Simulation summary

crystal & symmetry & case & theory & remark & result \\
\hline
Li6CoCl8 & Fm-3m & - & r2SCAN+U & - & avg. Bader charge (Li) 0.91 e; avg. Bader charge (Co) 1.27 e; avg. Bader charge (Cl) -0.84 e \\
V4W & R-3m & - & DFT-PBEsol & - & V/N 13.5 Å³/atom \\
monoclinic Si$_{2}$Ge$_{2}$N$_{4}$SO & Cm & SL with (m, n) = (2, 2) & G0W0+BSE & - & refractive index at 589 nm including excitonic effects 2.044 \\
(1 7 0)-oriented orthorhombic Sr$_{3}$Pd$_{2}$As$_{3}$ surface & Cmcm & - & DFT-r2SCAN & - & electron work function 3.35 eV \\
LaYNi & P21/m & - & DFT-r2SCAN & - & spectral width of the hyperbolic regime 0.00 eV; mean imaginary part of the interband dielectric function from 800 to 2500 nm 36 \\
cubic YPt$_{7}$ & Fm$\bar{3}$m & - & DFT-r2SCAN & - & DOS at E$_{F}$ 1.08 per eV per atom \\
tetragonal CePaSe$_{4}$ & P4/mmm & - & DFT-HSE06 & - & computed E$_{g}$^dir 1.05 eV \\
tetragonal Li$_{4}$CuZnGa$_{2}$ & P$\bar{4}$m2 & - & DFT-r2SCAN & - & abs. cross section per particle volume (small sphere in water, 400–700 nm) 41 μm²/μm³; abs. cross section per particle volume (small sphere in water, 700–1350 nm) 1.2 μm²/μm³ \\
triclinic AuSnPSe$_{3}$ & P$\bar{1}$ & - & r2SCAN+rVV10 shifted to the HSE06 gap & - & computed energy difference ΔE (absorption onset minus band gap) 0.38 eV; direct optical absorption onset E$_{onset}$ at 10 μm⁻¹ 1.90 eV; α at 589 nm (direct transitions only) 22 per μm; maximum theoretical PV efficiency for a 0.5-micrometer-thick absorber (direct absorption only) 21.5 % \\
tetragonal Ti$_{2}$CoAl$_{3}$ & P4/mmm & at the lattice parameters of Mn$_{2}$CoAl$_{3}$ & DFT-r2SCAN & - & density of states within about 0.2 eV of the Fermi energy 0.711 states/eV per atom \\
monoclinic MnPd$_{6}$Pt$_{2}$ & C2/m & - & DFT-r2SCAN & - & N(E$_{F}$) including spin-orbit coupling 1.35 per eV per atom \\
tetragonal MnPd$_{2}$F$_{6}$ & P4$_{2}$/mnm & - & r2SCAN+U & - & largest atom-resolved magnetic moment 4.19 Bohr magnetons; saturation magnetic polarisation J$_{s}$ 0.00 T; energy gain of the FM state over the most stable alternative spin configuration -93 meV per magnetic atom \\
orthorhombic LaTiAsO$_{2}$ & Cmcm & - & r2SCAN + spin-orbit coupling & The undoped crystal's own electrons and holes change the coefficient by 10 μV/K or more up to 10¹⁹ per cm³ at 300 K, up to 10²⁰ at 600 K and up to 10²⁰ at 900 K, and the second set's often at heavier doping and lower temperature too. Those values, of which some even have their sign reversed, hang on the overlap, and on giving electrons and holes the same relaxation time. r2SCAN can close a real gap. HSE06 gives these bands a gap of 0.04 eV & σ$_{aa}$/τ at zero doping and T = 300 K 5.6 ×10¹⁸ per Ω m s; σ$_{aa}$/τ at zero doping and T = 600 K 10 ×10¹⁸ per Ω m s; σ$_{aa}$/τ at zero doping and T = 900 K 17 ×10¹⁸ per Ω m s; undoped electrical conductivity over relaxation time along the b axis at 300 K 0.27 ×10¹⁸ per Ω m s; undoped electrical conductivity over relaxation time along the b axis at 600 K 0.39 ×10¹⁸ per Ω m s; undoped electrical conductivity over relaxation time along the b axis at 900 K 0.48 ×10¹⁸ per Ω m s \\
monoclinic Sr$_{2}$Ag$_{3}$Au$_{2}$ & C2/m & - & DFT-r2SCAN & - & formation enthalpy -0.46 eV per atom \\
tetragonal ScPt$_{6}$Cu & P4/mmm & - & DFT-r2SCAN & - & unscreened Drude ħω_p 5.50 eV; lowest unscreened intraband plasma energy over electric-field directions 5.22 eV; solar-weighted absorptance of an optically thick sample 33 %; light transmittance τ$_{v}$ of a 10 nm layer 15 %; spectral width of the hyperbolic regime 0.00 eV; mean imaginary part of the interband dielectric function from 800 to 2500 nm 47 \\
monoclinic Bi$_{7}$RhSb$_{24}$Se$_{48}$ & Cm & - & r2SCAN+rVV10 & - & magnetic moment per atom 0.00 μB per atom \\